[DFT-r2SCAN] Y3Cu4Al2 (C2/m): volume-normalised absorption cross-section of a small spherical particle in water over 400–700 nm = 27 μm²/μm³, volume-normalised absorption cross-section of a small spherical particle in water over 700–1350 nm = 4.7 μm²/μm³
[r²SCAN + spin-orbit coupling] LaZnSn (P63/mmc), electron carriers (remark: The undoped crystal's own electrons and holes change the coefficient by 10 μV/K or more up to 10²¹ per cm³ at 300 K, up to 10²¹ at 600 K and up to 10²¹ at 900 K, and the second set's often at heavier doping and lower temperature too. Those values hang on the overlap, and on giving electrons and holes the same relaxation time. r2SCAN can close a real gap. HSE06 gives these bands no gap): Seebeck coefficient at 300 K and a carrier concentration of 1e+18 cm⁻³ = -23 μV K⁻¹, Seebeck coefficient at 300 K and a carrier concentration of 1e+19 cm⁻³ = -23 μV K⁻¹, Seebeck coefficient at 300 K and a carrier concentration of 1e+20 cm⁻³ = -23 μV K⁻¹